Calculated properties

r²SCAN predicts that hexagonal Ti4ZnC3 [P63/mmc] has an elastic shear modulus of 117 GPa, an elastic modulus of 286 GPa, a Poisson's ratio σ of 0.22, a volumetric mass density of 5.08 g/cm³, a bulk modulus (K) of 169 GPa and an elastic anisotropy index Aᵁ of 0.33.

r²SCAN gives tetragonal Sc3S4 [I4/mmm] an elastic shear modulus of 60.4 GPa, an elastic modulus of 148 GPa, a Poisson's ratio σ of 0.22, a volumetric mass density of 3.17 g/cm³, a bulk modulus (K) of 89.2 GPa and an elastic anisotropy index Aᵁ of 0.53.